Calculated properties

compound  symmetry  system  method  remark  result  experiment
amorphous TeO₂-WO₃ (molar ratio 80:20)  -  -  r²SCAN+rVV10  a learned potential made the glass  electronic dielectric constant 4.56; static dielectric constant 26.2  -
TiNi6Al  P4/mmm  -  r²SCAN  -  electrons per atom (filled shells, Ti 3d) 3.0; band centre from the Fermi level (filled shells, Ti 3d) -2.74 eV; electrons per atom (filled shells, Ni 3d) 8.9; band centre from the Fermi level (filled shells, Ni 3d) -2.05 eV; electrons per atom (filled shells, Al 3p) 2.5; band centre from the Fermi level (filled shells, Al 3p) -4.34 eV  -
Dy₃Zn₁₁  #71  -  r²SCAN  -  mean Bader basin volume (Dy) 17.2 Å³; mean Bader basin volume (Zn) 17.3 Å³  -
BaZnSiO₄ (barium zinc orthosilicate)  #173  n-type conduction  HSE06 + spin-orbit coupling  -  Seebeck coefficient at 600 K (doping 1e+18 per cm³) -485 μV/K; Seebeck coefficient at 600 K (doping 1e+19 per cm³) -291 μV/K; Seebeck coefficient at 600 K (doping 1e+20 per cm³) -124 μV/K  -
HgPuH2Cl8  P-1  -  r²SCAN+rVV10  -  electrons per atom (filled shells, Hg 5d) 10; band centre from the valence band top (filled shells, Hg 5d) -5.52 eV; electrons per atom (filled shells, Pu 6d) 2.2; electrons per atom (filled shells, Pu 5f) 4.9; band centre from the valence band top (filled shells, Pu 5f) -1.09 eV; electrons per atom (filled shells, H 1s) 0.4  -
Rb₂WS₄ (rubidium tetrathiotungstate)  #62  -  r²SCAN+rVV10  -  electron mass (along b) 0.73 m_e; electron mass (along c) 1.7 m_e; electron mass (along a) 1.8 m_e  -
Ca₂MnO₄ (dicalcium manganate)  #139  -  r²SCAN+U  -  mean Bader basin volume (Ca) 11.5 Å³; mean Bader basin volume (Mn) 6.2 Å³; mean Bader basin volume (O) 12.8 Å³  -
AgCsMnTe₃  #11  -  r²SCAN+rVV10  -  electrons per atom (filled shells, Te 5s) 1.9; band centre from the Fermi level (filled shells, Te 5s) -11.21 eV; electrons per atom (filled shells, Te 5p) 4.7; band centre from the Fermi level (filled shells, Te 5p) -2.62 eV  -
AlAu₆La  #123  -  r²SCAN  -  formation energy -0.47 eV per atom  -
AgPt₃  #12  -  r²SCAN  -  density of states within about 0.4 eV of the Fermi level 1.037 states/eV per atom  -
Ca₃LiO₆Os  #167  -  r²SCAN  -  magnetic moment 0.00 μB per atom  -
antiperovskite AlCHo₃  -  -  r²SCAN  -  shear modulus 72.2 GPa; Young's modulus 170 GPa; Poisson ratio 0.18; density 7.82 g/cm³; hydrostatic bulk modulus 87.3 GPa; universal anisotropy index 0.04  -
MgO gate dielectric on Ge  -  -  r²SCAN with hybrid band edges  a learned potential made the glass; this method failed its lab check  electron barrier 2.415 eV; hole barrier 2.627 eV  the interface of Ge with MgO: conduction band offset 3.48 eV (MgO's edge is the higher, from measured valence offset and band gaps 7.83 and 0.67 eV, XPS core-level), valence band offset 3.68 eV (Ge's edge is the higher, MgO film on n-type Ge(001), XPS core-level)
Ba₂InO₆Pa  #225  -  r²SCAN shifted to the HSE06 gap + spin-orbit coupling  -  refractive index at long wavelengths 1.95; electronic permittivity 3.79; refractive index at 589 nm 1.98; Abbe number 45; onset of direct absorption at 1 per μm 5.59 eV; calculated onset above band gap 0.70 eV  -
LuMgRbS₃  #63  -  r²SCAN+rVV10 shifted to the HSE06 gap  -  refractive index at 589 nm (along a) 2.20; refractive index at 589 nm (along b) 2.09; refractive index at 589 nm (along c) 2.17  -
O₄UY  #166  -  r²SCAN+U  -  sizes of spin moments (with spin-orbit coupling, U) 0.78 μB  -